DFT results

Dy14In2O23(O2) in #1 was studied in r2SCAN meta-GGA, where its shear modulus equals 63 GPa and its Young's modulus E equals 166 GPa.